Computed values

Pr2MoC2 (space group P42/mnm) / DFT-r2SCAN / electron–phonon mass-enhancement parameter λ 0.50 / share of the total EPC constant due to the three lowest-frequency phonon branches 9 % / superconducting transition temperature neglecting 4f magnetic moments 1.7 K / superconducting transition temperature from an anisotropic calculation without 4f moments 2.1 K / superconducting transition temperature from the McMillan equation without 4f moments 2.2 K / Allen–Dynes Tc neglecting 4f magnetic moments 2.2 K
Ta2SnC (space group P63/mmc, no. 194) / DFT-r2SCAN / heat of formation -0.38 eV atom⁻¹
La2ZnO4 (space group Pnma, no. 62) / DFT-r2SCAN / centroid of the La-projected phonon DOS 137 cm-1 / centroid of the Zn-projected phonon DOS 182 cm-1 / centroid of the O-projected phonon DOS 361 cm-1
RuP2(101) [Pnnm] deposited on Ba2ZnO3(001) [C2/c] / r2SCAN+rVV10 / ideal work of separation (W_sep) 1.28 J/m² / minimum interfacial distance 1.65 Å / interface dipole potential step ΔV 2.43 eV
YVS3 (space group Pnma), at 600 K / DFT-r2SCAN / κ_lat (a axis) 1.8 W/m-K / κ_lat (b axis) 1.5 W/m-K / lattice thermal conductivity along the c axis 1.4 W/m-K
MgV5O12 (space group C2, no. 5), +2% [100] uniaxial strain / HSE12s / atomic volume 13.6 Å³/atom
Ag2Pd2RhO6 (space group C2/m, no. 12) / DFT-r2SCAN / per-atom electron population of the occupied Ag(4d) states 9.7 / occupied Ag 4d band center relative to the Fermi level -3.92 eV / per-atom electron population of the occupied Pd(4d) states 8.1 / occupied Pd 4d band center relative to the Fermi level -4.40 eV / per-atom electron population of the occupied Rh(4d) states 7.2 / occupied Rh 4d band center relative to the Fermi level -3.03 eV
PrP5 (praseodymium pentaphosphide) (space group P21/m, no. 11) / r2SCAN with spin–orbit coupling (remark: The undoped crystal's own electrons and holes change the coefficient by 10 μV/K or more up to 10¹⁸ per cm³ at 300 K, up to 10²⁰ at 600 K and up to 10²⁰ at 900 K, and the second set's often at heavier doping and lower temperature too. Those values, of which some even have their sign reversed, hang on the gap, and on giving electrons and holes the same relaxation time. r2SCAN usually makes a gap too narrow. In the DFT code and without spin-orbit coupling, HSE06 gives these bands a gap of 0.53 eV) / Seebeck coefficient at zero doping and 300 K with 1/τ(E) ∝ DOS(E) -153 uV/K / Seebeck coefficient at zero doping and 600 K with 1/τ(E) ∝ DOS(E) -146 uV/K / Seebeck coefficient at zero doping and 900 K with 1/τ(E) ∝ DOS(E) -134 uV/K